DFT results

Q: What does PET-MAD-S 1.6 (machine-learned potential) give for orthorhombic Mg2PbSe2Sn2Te3 [Immm, #71]?
A: The conventional cell volume (Z = 2) is 571.0 Å³.